Simulation summary

triclinic Tl$_{3}$InH$_{4}$S$_{4}$ in P1 was studied in HSE06+D3(BJ), where its calculated band gap equals 1.59 eV.